First-principles data

compound  space group  case  experimental value  functional  remark  result
Si₃N₄ glass  -  Ir on the Si site (Ir_{Si})  -  HSE06  this method failed its lab check in oxides; a learned potential made the glass  standard deviation over sites of the transition level above valence band (+1/0) 0.24 eV; standard deviation over sites of the transition level above valence band (0/-1) 0.17 eV; standard deviation over sites of the transition level above valence band (-1/-2) 0.58 eV; standard deviation over sites of the transition level above valence band (-2/-3) 0.66 eV; standard deviation over sites of the transition level above valence band (-1/-3) 0.36 eV
gillardite (Cu₃Ni(OH)₆Cl₂)  -  -  -  r2SCAN+U  -  isochoric specific heat at 298 K 0.656 J/(g K)
Sc2Se2Te  Immm  -  -  LDA  without LO-TO splitting  top optical phonon 259 cm⁻¹
ScHS  P6̄m2, #187  carriers: holes  -  HSE06 with spin-orbit coupling where it matters, at 300 K  -  density-of-states mass of the holes in HSE06 0.22 mₑ
CaZn₃Ga  I4mm, #107  in the unit cell of SrZn₃Ga  -  LDA  -  computed band gap 0.0 eV
wurtzite ZnS  P63mc  -  ZnS (zincblende, F-43m): formation enthalpy -206 kJ/mol (298.15 K)  r2SCAN  -  energy of formation -1.0 eV per atom
TaRh₂Pt₄  C2/m, #12  -  -  r2SCAN  -  states at Fermi level with spin-orbit coupling 0.90 per eV per atom; cohesive energy with spin-orbit coupling 5.95 eV/atom
HfMoS₃Te  P3m1, #156  under 4 GPa pressure  -  rev-vdW-DF2  -  volume 20 Å³ per atom
VNi  Cmmm  on the lattice of VRh  -  HSE06  -  lowest optical phonon at the zone centre (negative if imaginary) 54.29 cm⁻¹
BiSc₂O₅  P1, #1  -  -  r2SCAN+rVV10  -  volume 13 Å³ per atom
V₂WSi₆  C222, #21  uniaxial strain ∥ [001]: -1%  -  LDA  -  density of states within about 0.2 eV of the Fermi level 0.435 states/eV per atom
cobalt phosphoselenide  Pbca, #61  Cl on the Se site (Cl_{Se}), at the allowed chemical potentials that minimize its formation energy  -  r2SCAN with HSE06 band edges  further charges may be stable  formation energy with Fermi level at valence band top (charge +1) 0.64 eV; formation energy with Fermi level at valence band top (charge 0) 2.07 eV
Sr₂AuGe₃  Fmmm, #69  -  -  r2SCAN  -  volume 25 Å³ per atom
crystalline ZrN gate on amorphous HfSiO₄, with 7 interfacial O atoms per nm²  -  -  -  r2SCAN  a learned potential made the glass; this method failed its lab check  effective work function 4.635 eV
Fm-3m ZrB12(100) on R-3 SbI3(0001)  -  -  -  r2SCAN+rVV10  this method failed a lab check: work of separation  work of separation 0.565 J/m²
Sr₂MnScO₆  Fm3̄m, #225  -  -  r2SCAN+U  -  site moments (Mn) 2.49 μB; site moments (O) 0.18 μB